Computed values

KOsH2Cl8 (P-1)
functional: r2SCAN+rVV10
cohesive energy with spin-orbit coupling: 2.97 eV/atom

LaPtO3 (Pbcm)
functional: DFT-r2SCAN
cohesive energy with spin-orbit coupling: 5.70 eV/atom